Simulation summary

| formula | symmetry | theory | E_form [eV per atom] |
|---|---|---|---|
| AlCuPtTa | F-43m | MACE-MPA-0 (machine-learned potential) | -0.4 |
| VTiY2O6 | P2_1/c | r²SCAN+U | -3.5 |
| GdLaO2 | R-3m | r²SCAN+rVV10 | -3.1 |
| ScNi4Cu | F-43m | MACE-MPA-0 (machine-learned potential) | -0.3 |
| Bi2Ag3K2Rb | R-3m | r²SCAN+rVV10 | -0.3 |
| Pt4BaSb6 | C2/c | r²SCAN+rVV10 | -0.7 |
| Bi2Mg4N | I4/mmm | r²SCAN | -0.5 |
| La2YF3Br6 | C2/m | rev-vdW-DF2 | -2.9 |
| AlMg2LiF8 | P-42_1m | r²SCAN | -3.7 |
| Ag2Sb | Fm-3m | SevenNet-l3i5 (machine-learned potential) | 0.1 |
| Au6Y5La | Cmmm | r²SCAN | -0.9 |
| Pd2GdLaP2O2 | P4mm | r²SCAN | -2.1 |